{"compound": "Li2AcPuF8", "space_group": "I-4", "method": "r²SCAN+U", "nearest neighbours (Li–F) [Å]": 1.90, "nearest neighbours (Pu–F) [Å]": 2.37, "nearest neighbours (Ac–F) [Å]": 2.48}
{"compound": "ZnAgAu2", "space_group": "R-3m, #166", "system": "(11-20) surface plane, 7.2 Å thick", "method": "r2SCAN", "work function [eV]": 4.59}
{"compound": "BaZrP2", "space_group": "R-3m", "method": "vdW-DF-C09", "lowest optical phonon at the zone centre (negative if imaginary) [cm⁻¹]": 105.1}
{"compound": "Ga3GeCN3", "space_group": "Pm, #6", "system": "under an applied pressure of 3 GPa", "method": "r²SCAN+D3(BJ)-ATM", "lowest optical phonon at the zone centre (negative if imaginary) [cm⁻¹]": 142.5, "mean electronic relative permittivity": 5.827, "long-wavelength refractive index (mean over directions)": 2.414}
{"compound": "InWHf2", "space_group": "P4/mmm, #123", "method": "r2SCAN", "lowest optical phonon at the zone centre (negative if imaginary) [cm⁻¹]": 98.02}
{"compound": "Zn3FeLa4", "space_group": "P4/mmm, #123", "method": "r2SCAN", "cohesive energy [eV/atom]": 3.24, "density [g/cm³]": 6.43}
{"compound": "Nb2Ru3Zn", "space_group": "Cmmm", "method": "r2SCAN", "mean interband ε2 from 800 to 2500 nm": 29}
{"compound": "AuTi3N", "space_group": "Pm-3m, #221", "system": "(001) in-plane biaxial strain of +1%", "method": "HSE06", "lowest optical phonon at the zone centre (negative if imaginary) [cm⁻¹]": 133.5}
{"compound": "ZnCu5", "space_group": "C2/m, #12", "method": "r2SCAN", "interband ε2 (3 eV)": 5.8, "interband ε2 (5 eV)": 6.7}
{"compound": "MgFe2(PO4)2", "space_group": "C2/c", "method": "r²SCAN+U", "electrons per atom (filled shells, Fe 3d)": 6.2, "band centre from the valence band top (filled shells, Fe 3d) [eV]": -3.47, "electrons per atom (filled shells, P 3p)": 1.0, "band centre from the valence band top (filled shells, P 3p) [eV]": -6.65, "electrons per atom (filled shells, O 2p)": 5.1, "band centre from the valence band top (filled shells, O 2p) [eV]": -4.48}
{"compound": "InAl3STe5", "space_group": "Cm", "system": "at 4.5 GPa", "method": "rMS-RPBEl", "remark": "doubtful", "hole mass (harmonic mean over directions) [m_e]": 0.685}
{"compound": "Bi3TeS2", "space_group": "P-3m1, #164", "system": "(0001) surface plane, terminated by S over Bi", "method": "r²SCAN+rVV10", "cleavage energy [meV/Å²]": 18.2, "tensile surface stress averaged over directions [N/m]": 0.2}
{"compound": "Pb2Mg2NaRb3", "space_group": "Pm, #6", "method": "HSE06", "calculated band gap [eV]": 0.00}
{"compound": "non-crystalline Zr22.2Mg16.7O61.1", "method": "r²SCAN+rVV10", "remark": "a learned potential made the glass", "electronic dielectric constant": 3.99, "static dielectric constant": 19.1}
{"compound": "non-crystalline La2O3", "system": "point defect Pt_La, site average", "method": "HSE06", "remark": "this method missed its lab check; a learned potential made the glass", "vertical level above valence band (charge -3 to -2) [eV]": 1.13, "vertical level below conduction band (charge -3 to -2) [eV]": 3.61}
{"compound": "Cr3Cu2AsS8", "space_group": "R-3m, #166", "method": "r2SCAN", "field gradient Vzz (Cu) [×10²¹ V/m²]": -0.16, "field gradient's asymmetry (Cu)": 0.00, "quadrupole coupling size (Cu) [MHz]": 0.829, "highest NQR line (Cu) [MHz]": 0.415, "field gradient Vzz (Cr) [×10²¹ V/m²]": -1.13, "field gradient's asymmetry (Cr)": 0.32}